First-principles data

At the DFT (r2SCAN) level, Y6Mg5Ga (space group Cmmm) shows a unit cell volume of 640.3 Å³ and a number of formula units Z of 2.